Ir-193 Moessbauer spectrometry of Zn₂IrMo [P4mm] was studied in r²SCAN, where its isomer shift against Ir metal (Ir) equals 0.42 mm/s.
Within r²SCAN, IrVZr [Amm2] is found to have an interband ε2 (3 eV) of 21 and an interband ε2 (5 eV) of 11.
Within r²SCAN, Sn₃Ti₂ (1 0 0) [Cmce] (Ti₀.₂₅Sn₀.₂₅ (out of TiSn) termination above TiSn₂) is found to have a work function of 4.10 eV.
ScYO2 [R-3m] was studied in LDA (remark: without LO-TO splitting), where its highest zone-center phonon equals 632 cm-1.
Within GW (G0W0 from r²SCAN), In₂AlSe₃ [P1] is found to have a computed smallest direct gap of 2.133 eV.
Co₂LaP [Cmmm] was studied in GGA-PBEsol, where its magnetic moment equals 0.04 μB/atom.
Within r²SCAN+rVV10, Ge₃Se₇ [P1] is found to have a magnetic moment of 0.00 μB/atom.
TaRhBa₂O₆ [P6₃/mmc] (600 K) was studied in r²SCAN, where its lattice thermal conductivity (a) equals 2.8 W/(m K), its lattice thermal conductivity (b) equals 2.8 W/(m K) and its lattice thermal conductivity (c) equals 2.5 W/(m K).
Within r²SCAN+rVV10, BiRbS₂ (10-11) [R-3m] is found to have a surface energy of 0.41 J/m2.
Zn₃MgO₄ [Pm] was studied in r²SCAN (remark: without LO-TO splitting), where its highest zone-center phonon equals 556 cm-1.
Within r²SCAN, M′-TaSmO₄ is found to have a shear modulus of 75.2 GPa, a Young's modulus of 196 GPa, a Poisson ratio of 0.30, a density of 8.52 g/cm³, a hydrostatic bulk modulus of 159 GPa and a universal anisotropy index of 0.24. Experimentally, TaSmO4 (C2/c) has a density of 8.55 g/cm³ (X-ray diffraction).
Within r²SCAN, Nb₃Sr₄O₁₀ (0 0 1) [Pbca] is found to have a work function of 2.16 eV.
Within PBE0, AlCl₃ [C2/m] is found to have a computed least direct gap of 7.76 eV.
Within r²SCAN, Al₄Mg₅Na₂P₈ [P1] is found to have a density of 2.21 g/cm³, an energy above competing phases of 68 meV/atom and a cohesive energy of 3.47 eV/atom.
Within r²SCAN, IrTaB₃ [Cmcm] is found to have a permittivity at 633 nm (ε1) of 0.95 and a permittivity at 633 nm (ε2) of 22.
RhSc₄ [I4/m] was studied in r²SCAN, where its bulk modulus equals 69 GPa.